Simulation summary

compound	space group	functional	remark	result
NaPF$_{6}$ (sodium hexafluorophosphate)	Fm$\bar{3}$m, cubic	DFT-PBEsol	-	unit cell volume (32 atoms) 482.4 Å³
Ti$_{2}$AlCu	P4mm, tetragonal	PET-OMat-S (machine-learned potential)	-	unit cell volume 61.37 Å³; number of atoms in the cell 4; volume per atom 15.34 Å³
Rb$_{2}$TeO$_{3}$ (rubidium tellurite)	C2/m, monoclinic	DFT-PBEsol	-	unit cell volume 554.7 Å³; number of atoms in the cell 24; volume per atom 23.11 Å³
Al$_{2}$GaP$_{3}$Ge$_{3}$S$_{3}$	P31m, trigonal	BEEF-vdW	-	unit cell volume 286.6 Å³; number of atoms in the cell 12
InGa$_{3}$P$_{3}$Sb	P3m1, trigonal	PET-MAD-S 1.6 (machine-learned potential)	-	unit cell volume 189.3 Å³; number of formula units Z 1
BiSnNb$_{2}$S$_{4}$	P3m1, trigonal	r2SCAN+rVV10	-	unit cell volume 170.8 Å³; number of atoms in the cell 8; volume per atom 21.35 Å³
ScInN$_{2}$	P3m1, trigonal	DFT (LDA)	-	unit cell volume 58.02 Å³; number of formula units Z 1; volume per atom 14.50 Å³
Zn2Sb6Te4Se5S2	P-3m1	r2SCAN+rVV10	-	unit cell volume 524.8 Å³; number of formula units Z 1; volume per atom 27.62 Å³
Hf$_{2}$MoSiC$_{4}$	P3m1, trigonal	DFT-r2SCAN	-	unit cell volume (8 atoms) 109.7 Å³
Pd$_{3}$AgH$_{4}$	Pbam, orthorhombic	DFT-r2SCAN	-	unit cell volume 155.5 Å³; number of formula units Z 2
BeSe (beryllium selenide)	P4$_{2}$/mnm, tetragonal	BEEF-vdW	-	unit cell volume (8 atoms) 147.0 Å³
AlAsSiS	P3m1	rev-vdW-DF2	-	unit cell volume (4 atoms) 90.60 Å³
In$_{4}$Se$_{3}$ (tetraindium triselenide)	Pnnm, orthorhombic	PBE+D3	-	unit cell volume (Z = 4) 770.8 Å³
SrFeOS	Pmmm	PET-OMat-S (machine-learned potential)	doubtful: it relaxed to a cell whose proportions differ from the given one's by over 8%	unit cell volume 80.64 Å³; number of formula units Z 1
double perovskite NaBa$_{2}$O$_{6}$I	-	HSEsol	-	unit cell volume 561.5 Å³; number of formula units Z 4
Sc$_{3}$Ir$_{2}$Hg$_{3}$	P$\bar{6}$2m, hexagonal	MS-B86bl	-	unit cell volume 155.7 Å³; number of atoms in the cell 8
Hg2GeTe4	I-42m	r2SCAN+rVV10	-	unit cell volume (14 atoms) 476.1 Å³
CuAl$_{3}$P$_{2}$S$_{2}$	P$\bar{4}$m2, tetragonal	DFT-PBEsol	-	unit cell volume 153.9 Å³; number of formula units Z 1; volume per atom 19.24 Å³
Cs$_{2}$AgCu$_{2}$Fe$_{2}$TaSe$_{8}$	P2, monoclinic	DFT-r2SCAN	-	unit cell volume 497.9 Å³; number of atoms in the cell 16
CsTl$_{2}$I$_{5}$	R3, rhombohedral	r2SCAN+rVV10	-	unit cell volume (hexagonal axes) 1153 Å³; number of formula units Z 3
NiAl (nickel monoaluminide)	R$\bar{3}$m, rhombohedral	PET-OMat-S (machine-learned potential)	-	unit cell volume (hexagonal axes) 75.32 Å³; number of formula units Z 3; volume per atom 12.55 Å³
NbWV$_{2}$Ge$_{2}$	P4mm, tetragonal	OFR2	-	unit cell volume 88.25 Å³; number of atoms in the cell 6; volume per atom 14.71 Å³
NbTi$_{3}$O$_{8}$	C2/m, monoclinic	GFN1-xTB (tight binding)	-	unit cell volume 226.6 Å³; number of atoms in the cell 24
Ca$_{4}$TiO$_{5}$	C2/m, monoclinic	r2SCAN+U	-	unit cell volume (Z = 2) 261.2 Å³